Simulation summary

Calculations on Pd4La2Ge3As (space group P4mm, No. 99) with r²SCAN yield an energy above hull of 41 meV/atom, a cohesive energy of 4.80 eV/atom, a states at Fermi level of 0.44 per eV per atom, an unenhanced Sommerfeld coefficient of 10.4 mJ/(mol K²) and a density of 8.49 g/cm³.
With GGA-PBEsol, we obtain for ε-FeSi-type nickel monosilicide (NiSi) a lowest optical phonon at the zone centre (negative if imaginary) of 118.4 cm⁻¹, a mean linear thermal expansion coefficient at 300 K of 12.28 10⁻⁶/K, a mean Grüneisen parameter at 300 K of 2.205, a heat capacity at constant pressure at 300 K of 46.02 J/(mol K) and an entropy at 298.15 K of 52.04 J/(mol K). In experiments on NiSi (Pnma), the linear thermal expansion coefficient is 12 10⁻⁶/K (approximate average for polycrystalline thin film), the heat capacity is 45.63 J/(mol K) (293 K) and the standard entropy is 10.634 cal/(mol K) (298 K).